VNiPd14 (P4/mmm)
functional: r2SCAN+SOC
magnetic anisotropy constant: 0.25 MJ/m³
magnetic anisotropy energy: 0.18 meV per magnetic atom
spin magnetisation: 0.09 T

Mn3Pd12Ge (P4/mmm)
functional: r2SCAN+SOC
magnetic anisotropy constant: -0.25 MJ/m³
magnetic anisotropy energy: -0.12 meV per magnetic atom
spin magnetisation: 0.73 T